Calculated properties

Within r²SCAN, Ti2Ir3Pt3 (Pmmm) is found to have an interband ε2 (3 eV) of 38 and an interband ε2 (5 eV) of 7.7.
Within r²SCAN, Ca2LaZn6 (P6/mmm) is found to have an interband ε2 (3 eV) of 3.8 and an interband ε2 (5 eV) of 7.0.
Ti6Fe5 (Immm) was studied in r²SCAN, where its interband ε2 (3 eV) equals 28 and its interband ε2 (5 eV) equals 9.7.
V (P63/mmc) was studied in r²SCAN, where its interband ε2 (0.5 eV) equals 68, its interband ε2 (0.75 eV) equals 58, its interband ε2 (1 eV) equals 62, its interband ε2 (1.25 eV) equals 58, its interband ε2 (1.5 eV) equals 54 and its interband ε2 (2 eV) equals 37.
LaAu3Sn2 (Immm) was studied in r²SCAN, where its interband ε2 (3 eV) equals 9.8 and its interband ε2 (5 eV) equals 6.6.
Within r²SCAN, ScNi7 (P-6m2) is found to have an interband ε2 (3 eV) of 15 and an interband ε2 (5 eV) of 11.
Within r²SCAN, Y2Pd2Zn3 (C2/m) is found to have an interband ε2 (0.5 eV) of 67, an interband ε2 (0.75 eV) of 60, an interband ε2 (1 eV) of 43, an interband ε2 (1.25 eV) of 30, an interband ε2 (1.5 eV) of 22 and an interband ε2 (2 eV) of 16.
Within r²SCAN, Ca2LaMg9 (R-3m) is found to have an interband ε2 (0.5 eV) of 96, an interband ε2 (0.75 eV) of 70, an interband ε2 (1 eV) of 44, an interband ε2 (1.25 eV) of 32, an interband ε2 (1.5 eV) of 18 and an interband ε2 (2 eV) of 10.
Within r2SCAN+rVV10, TiSeS (P2/m) is found to have an interband ε2 (0.5 eV) of 5.1, an interband ε2 (0.75 eV) of 11, an interband ε2 (1 eV) of 12, an interband ε2 (1.25 eV) of 15, an interband ε2 (1.5 eV) of 17 and an interband ε2 (2 eV) of 14.
Within r²SCAN, Ta5Ru (C2/m) is found to have an interband ε2 (3 eV) of 18 and an interband ε2 (5 eV) of 13.
Within r²SCAN, dhcp Y (P63/mmc) is found to have an interband ε2 (3 eV) of 11 and an interband ε2 (5 eV) of 3.4.
Within r²SCAN, Ba2Ir2InSn3 (Cm) is found to have an interband ε2 (0.5 eV) of 38, an interband ε2 (0.75 eV) of 27, an interband ε2 (1 eV) of 21, an interband ε2 (1.25 eV) of 19, an interband ε2 (1.5 eV) of 17 and an interband ε2 (2 eV) of 12.
Within r²SCAN, Cu5AuZn7 (Imm2) is found to have an interband ε2 (3 eV) of 9.3 and an interband ε2 (5 eV) of 4.8.
Within r²SCAN, La3Al2Si2 (C2/m) is found to have an interband ε2 (0.5 eV) of 45, an interband ε2 (0.75 eV) of 41, an interband ε2 (1 eV) of 27, an interband ε2 (1.25 eV) of 24, an interband ε2 (1.5 eV) of 22 and an interband ε2 (2 eV) of 19.
Within r²SCAN, Sr2Mg4Ga3Al (P-4m2) is found to have an interband ε2 (0.5 eV) of 83, an interband ε2 (0.75 eV) of 31, an interband ε2 (1 eV) of 27, an interband ε2 (1.25 eV) of 17, an interband ε2 (1.5 eV) of 9.1 and an interband ε2 (2 eV) of 15.
Sc2ZrRu2 (Cmmm) was studied in r²SCAN, where its interband ε2 (3 eV) equals 17 and its interband ε2 (5 eV) equals 11.